Compound; Space group; Theory; Result
monoclinic BaBiO3; C2/m; r2SCAN meta-GGA; cell volume (Z = 4) 331.4 Å³
SnV2Br6; C2/m; r2SCAN+rVV10; "volume of the unit cell 1047 Å³; number of atoms in the cell 36"